Simulation summary

compound; space group; system; method; remark; result
TlCoBr₃; R-3c, no. 167; transition: Néel; r2SCAN linear response, Monte Carlo; -; Néel temperature by linear response 286 K
Ag2I3; R-3c; at 4.5 GPa; r²SCAN; -; density of states within about 0.2 eV of the Fermi level 0.900 states/eV per atom
Ga₂AlP₃; I-4m2, no. 119; -; RPBE; -; volume 21.7 Å³ per atom
ordered Sn₀.₅Ge₀.₅Se; Pmc2₁, no. 26; -; r2SCAN+rVV10; -; "density 5.73 g/cm³; energy above competing phases 21 meV/atom; cohesive energy 3.57 eV/atom"
TaMnCo₂As₂; P2₁/m, no. 11; -; GGA-PBE; -; "density 10.34 g/cm³; cohesive energy 5.00 eV/atom; states at Fermi level 0.25 per eV per atom"
Cu2MoTe4; I-42m; -; r²SCAN; -; net magnetic moment 0.00 μB per atom
CoFeVO₄; Imma, no. 74; -; r²SCAN; -; "density 5.21 g/cm³; cohesive energy 5.53 eV/atom; states at Fermi level 0.20 per eV per atom"
MoSi2-type Ti₂Pd; I4/mmm, no. 139; -1.5% (001) biaxial strain; revPBE; -; "density of states within about 0.2 eV of the Fermi level 0.737 states/eV per atom; mean Fermi velocity 3.637 10⁵ m/s; energy relative to the unstrained cell 3.361 meV/atom; mean in-plane stress, positive in tension -1.931 GPa"
ordered Sn₀.₅Si₀.₅O₂; I4₁md, no. 109; -; PBE+D3(BJ); -; volume 10.2 Å³ per atom
LiSbP₂Se₆; P-31c, no. 163; -; at 0 K, the Pockels tensor; -; "largest clamped Pockels coefficient r 0.00 pm/V; largest clamped n³r over the permittivity along the field 0.00 pm/V; clamped n³r in the best direction 0.0 pm/V"
Ca₂Pd₃Ge(0001) surface; R-3m, no. 166; -; r²SCAN; -; surface energy 1.00 J/m²
LaMnSbO; P4/nmm; -; r2SCAN+rVV10; -; "density 6.46 g/cm³; energy above competing phases -103 meV/atom; cohesive energy 5.38 eV/atom"
BaIr₂P₂; I4/mmm, no. 139; -; r²SCAN; -; "highest vibration at Γ, without the longitudinal shift 434 cm⁻¹; lowest optical vibration 74 cm⁻¹; root-mean-square frequency of the vibrations 226 cm⁻¹"
Al₃B₂P₄O₁₆(PO₄); I-4, no. 82; -; r²SCAN; -; formation energy -2.67 eV per atom
LiCo₂Ge; Fm-3m, no. 225; -; r2SCAN, from the Fermi surface; -; mean plasma frequency 5.37 eV
Mg₃TiB₈; P6/mmm, no. 191; -; r²SCAN; doubtful: it includes the strain energy of another functional's geometry; energy of mixing from MgB2 and TiB2 in the P6/mmm structure 51.25 meV/atom
ClO2F; P-1; -; r2SCAN+rVV10; -; formation energy -0.32 eV per atom
ordered Ga₀.₆Al₀.₄P₀.₆As₀.₄; Cm, no. 8; sulfur incorporated on the arsenic sublattice (next to 3 Al and 1 Ga), 1/6 substitution; RPBE+D3; doubtful: it includes the strain energy of another functional's geometry; substitution energy 0.16 eV
Ga₂AlP₂Sb; P3m1, no. 156; -; PET-OMAD-S (machine-learned potential); without LO-TO splitting; highest zone-center phonon frequency 415 cm⁻¹
zincblende aluminium phosphide; F-43m, no. 216; at 1 GPa; r²SCAN; -; hole mass (harmonic mean over directions) 0.361 m_e
In₂TeSe₂; P3m1, no. 156; -; r²SCAN; -; volume 30.8 Å³ per atom
RaSrAs₂; P-6m2, no. 187; -; r2SCAN+rVV10; -; "share of the heat-carrying phonons' scattering that is by four-phonon collisions at 300 K by the Boltzmann equation in r2SCAN 6 %; lattice thermal conductivity in its best direction at 300 K by the Boltzmann equation in r2SCAN 3.14 W/(m K)"
TeIBr; P2₁/m, no. 11; -; r²SCAN; -; volume 36.2 Å³ per atom
TaSiGe₂; R-3m, no. 166; -; GGA-PBEsol; -; lowest optical phonon at the zone centre (negative if imaginary) 105.8 cm⁻¹